Simulation summary

According to r2SCAN+rVV10, Br5 C2 Ce4 (#71) has a charge-current spin polarization P_j of 20 %.
According to r2SCAN, Ba2 F2 O2 Pd1 (#139) has a charge-current spin polarization P_j of -6 %.
At the r2SCAN+rVV10 level, Am1 Rb1 S4 (#125) shows a charge-current spin polarization P_j of 100 %.
At the r2SCAN+rVV10 level, Se4 Ta2 Te2 V1 (#156) shows a charge-current spin polarization P_j of -3 %.